Computed values

crystal	theory	remark	result
amorphous Zn55Sn21Ga13Al11 oxide	r2SCAN+rVV10	a learned potential made the glass	cv (harmonic, 500 K) 0.551 kJ/(kg K); cv (harmonic, 600 K) 0.569 kJ/(kg K)
non-crystalline Al0.79P0.21O1.71	r2SCAN+rVV10	a learned potential made the glass	cv (harmonic, 500 K) 0.992 kJ/(kg K); cv (harmonic, 600 K) 1.05 kJ/(kg K)
amorphous In43Sn32Al25 oxide	r2SCAN+rVV10	a learned potential made the glass	cv (harmonic, 100 K) 0.167 kJ/(kg K); cv (harmonic, 150 K) 0.251 kJ/(kg K); cv (harmonic, 200 K) 0.319 kJ/(kg K); cv (harmonic, 250 K) 0.370 kJ/(kg K); cv (harmonic, 300 K) 0.409 kJ/(kg K); cv (harmonic, 400 K) 0.458 kJ/(kg K)
a-W0.77Zr0.13B0.1	DFT-r2SCAN	a learned potential made the glass	cv (harmonic, 100 K) 0.105 kJ/(kg K); cv (harmonic, 150 K) 0.127 kJ/(kg K); cv (harmonic, 200 K) 0.138 kJ/(kg K); cv (harmonic, 250 K) 0.145 kJ/(kg K); cv (harmonic, 300 K) 0.149 kJ/(kg K); cv (harmonic, 400 K) 0.154 kJ/(kg K)